Calculations on Fe12CoGe3 (Pm-3m) with r2SCAN meta-GGA yield a spontaneous magnetization of 2.00 T and a spin polarization of the density of states at the Fermi level of -50 %. Calculations on CrPt6In (P4/mmm) with r2SCAN meta-GGA yield a spontaneous magnetization of 0.26 T and a spin polarization of the density of states at the Fermi level of 45 %.